{"compound": "marcasite-type RuSb2", "method": "MACE-MPA-0 (machine-learned potential)", "cell volume [Å³]": 130.1, "number of formula units Z": 2}
{"compound": "α-P4S4", "space_group": "C2/c", "method": "r2SCAN+rVV10", "cell volume [Å³]": 741.8, "number of formula units Z": 4, "volume per atom [Å³]": 23.18}
{"compound": "LiCuFe2Se4", "space_group": "P-42m", "method": "DFT-r2SCAN", "cell volume [Å³]": 180.9, "number of formula units Z": 1}
{"compound": "Li2Al2S3Se", "space_group": "C2", "method": "DFT-PBEsol", "cell volume (16 atoms) [Å³]": 325.5, "volume per atom [Å³]": 20.34}
{"compound": "Ba4GeTeIBr", "space_group": "P2/m", "method": "vdW-DF2", "cell volume [Å³]": 365.9, "number of atoms in the cell": 8}
{"compound": "ZrScTi2Ni8Al4", "space_group": "I4/mmm", "method": "PET-OMat-S (machine-learned potential)", "cell volume [Å³]": 429.2, "number of formula units Z": 2}
{"compound": "Pd6Cu7", "space_group": "I4/mmm", "method": "DFT-r2SCAN", "cell volume [Å³]": 340.9, "number of formula units Z": 2}
{"compound": "GaAl4BAs6", "space_group": "P3m1", "method": "DFT-r2SCAN", "cell volume (Z = 1) [Å³]": 256.7}
{"compound": "alpha-Zr", "method": "HSE06+D3", "cell volume [Å³]": 44.28, "number of atoms in the cell": 2, "volume per atom [Å³]": 22.14}
{"compound": "HfPtSi", "space_group": "Pnma", "method": "DFT-r2SCAN", "cell volume [Å³]": 192.0, "number of atoms in the cell": 12}
{"compound": "Ag6MgF12", "space_group": "R-3", "method": "r2SCAN+rVV10", "cell volume (hexagonal axes) [Å³]": 787.7, "number of atoms in the cell": 57, "volume per atom [Å³]": 13.82}
{"compound": "SiGe", "space_group": "P1", "method": "Tersoff (force field)", "cell volume [Å³]": 155.9, "number of formula units Z": 4}
{"compound": "Ge3SiC4", "space_group": "Pm", "method": "SOGGA", "cell volume [Å³]": 94.41, "number of formula units Z": 1, "volume per atom [Å³]": 11.80}
{"compound": "Au2GeSe3", "space_group": "Cc", "method": "DFT-PBEsol", "cell volume [Å³]": 566.1, "number of atoms in the cell": 24}
{"compound": "Zr5FeAu2", "space_group": "Pnma", "method": "DFT-r2SCAN", "cell volume [Å³]": 645.4, "number of atoms in the cell": 32}
{"compound": "La3RuAl", "space_group": "Fmmm", "method": "DFT-PBEsol", "cell volume [Å³]": 1035, "number of atoms in the cell": 40}
{"compound": "Cs2AgPBr6", "space_group": "Fm-3m", "method": "DFT-r2SCAN", "cell volume (40 atoms) [Å³]": 1275}
{"compound": "HfZrN", "space_group": "Cmmm", "method": "PET-MAD-S 1.6 (machine-learned potential)", "cell volume (12 atoms) [Å³]": 188.6, "volume per atom [Å³]": 15.71}
{"compound": "Ti3C", "space_group": "P63/mmc", "method": "DFT-r2SCAN", "cell volume [Å³]": 114.5, "number of formula units Z": 2}
{"compound": "Sr2ScOsO6", "space_group": "I4/m", "method": "DFT-r2SCAN", "cell volume [Å³]": 255.2, "number of formula units Z": 2, "volume per atom [Å³]": 12.76}
{"compound": "CrSBr", "space_group": "I41md", "method": "r2SCAN+rVV10", "cell volume [Å³]": 508.1, "number of formula units Z": 8, "volume per atom [Å³]": 21.17}
{"compound": "Au4Ag2ZnCd", "space_group": "I4/mmm", "method": "PET-MAD-S 1.6 (machine-learned potential)", "cell volume [Å³]": 279.7, "number of formula units Z": 2}
{"compound": "MoIr3Pt2", "space_group": "C2/m", "method": "MACE-MPA-0 (machine-learned potential)", "cell volume [Å³]": 178.7, "number of atoms in the cell": 12}
{"compound": "NaSbO3", "space_group": "Pm-3m", "method": "DFT-r2SCAN", "cell volume (Z = 1) [Å³]": 59.34}